We ran r2SCAN+rVV10 with HSE06 band edges on a selenium vacancy in Bi4SeS5 in C2/m (at the defect's most favorable μ limit) (remark: further charges may be stable) and found that its defect formation energy ΔHD,q (q = +2, EF = EV) is -0.13 eV, its defect formation energy ΔHD,q (q = +1, EF = EV) is 0.59 eV and its defect formation energy ΔHD,q (q = 0, EF = EV) is 0.65 eV.
We ran r2SCAN meta-GGA on Mg3BeAl8O16 in P63mc and found that its energy above hull (E_hull) is 0.0 meV/atom, its crystal binding energy relative to isolated atoms is 6.22 eV per atom and its ρ is 3.59 g cm⁻³. In the lab, it shows a density of 3.613 g/cm³ (taaffeite, single crystal, natural gemstone 1).
We ran DD-PBE0 on BaSrPb4Te6 in C2/m and found that its calculated bandgap is 1.64 eV.
We ran PBEsol+DMFT on a neutral Co vacancy in Co2Al3 in I4/mmm (25-atom cell) and found that its long-time d-shell moment in the paramagnet (maximum over sites) is 0.320 μ_B and its max. d-shell μ_inst is 1.336 μ_B.
We ran r2SCAN+U on the (102) Ca2FeO3Cl surface in P4/nmm (terminated by a half layer of Cl over O, Fe, Ca, O, O, Cl, Ca, Ca, a half layer of Cl and O) and found that its site-projected magnetic moment of the outermost Fe atoms is 3.71 μ_B.
When C8H9N3O3 in P21 is calculated with r2SCAN+rVV10, the energy above hull (E_hull) is 366 meV/atom, the crystal binding energy relative to isolated atoms is 4.75 eV per atom and the ρ is 1.57 g cm⁻³.
When melt-quenched amorphous tantalum silicon zirconium aluminum oxide (Si/(Ta+Si+Zr+Al) = 0.25, Zr/(Ta+Si+Zr+Al) = 0.19, Al/(Ta+Si+Zr+Al) = 0.13) is calculated with r2SCAN with HSE06's shift (remark: a learned potential made the glass), the calculated Tauc bandgap Eg is 4.939 eV and the index of refraction at 633 nm is 1.898.
When Co3Pd in P63/mmc (non-spin-polarized) is calculated with r2SCAN meta-GGA, the density of electronic states g(E) within roughly 0.2 eV on either side of the Fermi level is 3.104 states/eV per atom and the energy relative to the ferromagnetically initialized state is 757.0 meV per Co atom.
When Cs2MgCd2Te4 in Pnma is calculated with HSE06 hybrid DFT, the calculated bandgap is 2.70 eV.
When Ga2AlSb3 in F222 is calculated with r2SCAN meta-GGA (remark: doubtful: it includes the strain energy of another functional's geometry), the heat of formation is 0.08 eV per atom.
When KInI2 in P4/mmm is calculated with r2SCAN+rVV10, the n-type DOS effective mass is 0.55 m_0, the Nc at 300 K is 1e+19 per cm³, the energy distance from the lowest conduction band to the next is 0.28 eV, the hole effective mass is 0.27 m_0, the valence-band density-of-states effective mass is 0.40 m_0 and the effective valence band density of states (300 K) is 6.4e+18 per cm³.
We ran DFT-LDA on 2H-tungsten diselenide in P63/mmc (shear strain of +1.8% between the [11-20] and [0001] directions) and found that its energy difference ΔE with respect to the unstrained lattice is 0.418 meV/atom and its τ_shear is 0.378 GPa.
When Na2Co3Cl8 in R-3m is calculated with r2SCAN+U, the energy above hull (E_hull) is 12 meV/atom and the ρ is 2.87 g cm⁻³.
When BaCa5Sr3Mg3 in Cmm2 is calculated with PET-MAD-S 1.6 (machine-learned potential), the vt (polycrystal) is 2.058 km/s and the Debye temperature derived from elastic moduli is 195.4 K.
We ran r2SCAN meta-GGA on NaBeSb in P63/mmc and found that its stiffness matrix element C11 is 129 GPa, its stiffness matrix element C12 is 30.1 GPa, its stiffness matrix element C13 is 7.8 GPa, its stiffness matrix element C33 is 40.9 GPa and its stiffness matrix element C44 is 13.7 GPa.
We ran r2SCAN meta-GGA on PbPtF6 in R-3m and found that its heat of formation is -1.99 eV per atom.